| Crystal | Space group | Case | Method | Remark | Defect formation energy [eV] |
|---|---|---|---|---|---|
| AgIn6Au5Sn3 | P1 | neutral Sn-on-Au antisite (next to 1 Ag, 6 In and 1 Sn), 30-atom cell, from the pure elements | hybrid DFT (HSE06) | doubtful: it includes the strain energy of another functional's geometry | 1.12 |